When triclinic Fe3V3O10 (space group P-1, #2) is calculated with r2SCAN+U, the D_calc is 4.82 g/cm³ and the energy above the lowest-energy combination of other phases is 27 meV per atom.
We ran r²SCAN on orthorhombic SrTa2NbO6 (space group Immm, #71) and found that its D_calc is 8.47 g/cm³, its energy above the lowest-energy combination of other phases is 65 meV per atom, its cohesive energy per atom is 7.02 eV per atom and its density of states at the Fermi level is 0.05 per eV per atom.
We ran r²SCAN on LaRh2Si2 (space group I4/mmm) and found that its D_calc is 7.55 g/cm³, its energy above the lowest-energy combination of other phases is -63 meV per atom, its cohesive energy per atom is 5.96 eV per atom and its density of states at the Fermi level is 0.50 per eV per atom.
When rhombohedral TlFeO2 (space group R32, #155) is calculated with r²SCAN, the D_calc is 7.60 g/cm³, the energy above the lowest-energy combination of other phases is -50 meV per atom and the cohesive energy per atom is 4.46 eV per atom.
We ran r²SCAN on tetragonal zirconium monohydride (ZrH) (space group P42/m, #84) and found that its D_calc is 6.14 g/cm³, its energy above the lowest-energy combination of other phases is 65 meV per atom, its cohesive energy per atom is 4.43 eV per atom and its density of states at the Fermi level is 0.29 per eV per atom.
When trigonal HfTi7C (space group P3m1, #156) is calculated with r²SCAN, the D_calc is 5.80 g/cm³, the cohesive energy per atom is 5.39 eV per atom and the density of states at the Fermi level is 0.53 per eV per atom.
We ran r²SCAN on rhombohedral NaMn3Te4 (space group R-3m, #166) and found that its D_calc is 5.60 g/cm³, its cohesive energy per atom is 3.12 eV per atom and its density of states at the Fermi level is 0.361 per eV per atom.
When cubic magnesium difluoride (MgF2) (space group Pa-3, #205) is calculated with r²SCAN, the D_calc is 3.44 g/cm³, the energy above the lowest-energy combination of other phases is 57 meV per atom and the cohesive energy per atom is 4.93 eV per atom. Measurements on MgF2 (P42/mnm) find a density of 3.13 g/cm³ (given as specific gravity) and a cohesive energy of 363.7 kcal/mol (298 K).
We ran r²SCAN on cubic NaFeAlH6 (space group F-43m, #216) and found that its D_calc is 2.46 g/cm³ and its cohesive energy per atom is 2.59 eV per atom.
We ran r²SCAN on monoclinic SrGa2AsH2 (space group C2, #5) (spin polarisation off) and found that its D_calc is 4.45 g/cm³ and its cohesive energy per atom is 2.95 eV per atom.
We ran r²SCAN on rhombohedral LiSiBO4 (space group R3, #146) and found that its D_calc is 2.82 g/cm³, its energy above the lowest-energy combination of other phases is 28 meV per atom and its cohesive energy per atom is 6.14 eV per atom.
When orthorhombic Ba2MgBi2 (space group Ibam, #72) is calculated with r2SCAN+rVV10, the D_calc is 6.08 g/cm³, the energy above the lowest-energy combination of other phases is -41 meV per atom and the cohesive energy per atom is 3.30 eV per atom.
When orthorhombic MoGaB (space group Cmmm, #65) is calculated with r²SCAN, the D_calc is 7.42 g/cm³, the cohesive energy per atom is 5.18 eV per atom and the density of states at the Fermi level is 0.36 per eV per atom.
We ran r²SCAN on Y3Pd2Si (space group Pnma) and found that its D_calc is 6.24 g/cm³, its energy above the lowest-energy combination of other phases is 36 meV per atom, its cohesive energy per atom is 5.08 eV per atom and its density of states at the Fermi level is 0.72 per eV per atom.
We ran r2SCAN+U on monoclinic Cs12Cr5O16F7 (space group C2, #5) and found that its D_calc is 4.22 g/cm³ and its energy above the lowest-energy combination of other phases is 28 meV per atom.
We ran r²SCAN on cubic GdMn2H6 (space group F-43m, #216) and found that its D_calc is 6.04 g/cm³, its energy above the lowest-energy combination of other phases is -30 meV per atom and its cohesive energy per atom is 3.08 eV per atom.
We ran r²SCAN on trigonal Ti2Zn4O (space group P-3m1, #164) and found that its D_calc is 6.60 g/cm³, its energy above the lowest-energy combination of other phases is 103 meV per atom, its cohesive energy per atom is 3.41 eV per atom and its density of states at the Fermi level is 0.59 per eV per atom.
When tetragonal La2SnGe2 (space group P4/mbm, #127) is calculated with r²SCAN, the D_calc is 6.76 g/cm³, the cohesive energy per atom is 4.65 eV per atom and the density of states at the Fermi level is 0.429 per eV per atom.
We ran r2SCAN+rVV10 on PbMg(BO3)2 (space group R-3) and found that its D_calc is 5.78 g/cm³, its energy above the lowest-energy combination of other phases is -19 meV per atom and its cohesive energy per atom is 5.76 eV per atom.
We ran r²SCAN on BaMgAsF (space group P4/nmm) and found that its D_calc is 4.57 g/cm³, its energy above the lowest-energy combination of other phases is -32 meV per atom and its cohesive energy per atom is 4.20 eV per atom.
We ran r²SCAN on hexagonal LiZn3 (space group P63/mmc, #194) and found that its D_calc is 6.11 g/cm³, its energy above the lowest-energy combination of other phases is 1 meV per atom and its density of states at the Fermi level is 0.20 per eV per atom.
We ran rev-vdW-DF2 on orthorhombic arsenic(V) chloride (AsCl5) (space group Pmmn, #59) and found that its D_calc is 2.50 g/cm³ and its energy above the lowest-energy combination of other phases is 57 meV per atom.
When PdPtS2 (space group Pmmm) is calculated with r²SCAN, the D_calc is 8.08 g/cm³, the energy above the lowest-energy combination of other phases is 3 meV per atom and the cohesive energy per atom is 4.43 eV per atom.
When ZrIn3 (space group I4/mmm) is calculated with GGA-PBE, the D_calc is 7.91 g/cm³, the energy above the lowest-energy combination of other phases is -3 meV per atom, the cohesive energy per atom is 3.51 eV per atom and the density of states at the Fermi level is 0.36 per eV per atom.